Simulation summary

1. rock-salt ScSe [Fm-3m]: DFT-PBEsol unit cell volume 157.0 Å³, number of formula units Z 4
2. SnIn [P63/mmc]: DFT-PBEsol unit cell volume 113.0 Å³, number of atoms in the cell 4
3. W2MoO9 [P4/mmm]: PET-OMAD-S (machine-learned potential) volume of the unit cell 164.8 Å³, number of formula units Z 1, volume per atom 13.73 Å³
4. PtCu2Al [P4/mmm]: DFT-r2SCAN cell volume (4 atoms) 51.94 Å³
5. Gd2CO5 [Cmcm]: PBE+U cell volume V (Z = 4) 416.6 Å³
6. PtLa2Se [R-3m]: HISS unit cell volume (hexagonal axes, 12 atoms) 344.1 Å³
7. Mn2RbKF6 [Fm-3m]: CHGNet 0.3.0+D3(BJ) (machine-learned potential) conventional cell volume 616.3 Å³, number of formula units Z 4
8. Al2GaSb3 [Imm2]: DFT-r2SCAN cell volume (12 atoms) 351.2 Å³, volume per atom 29.27 Å³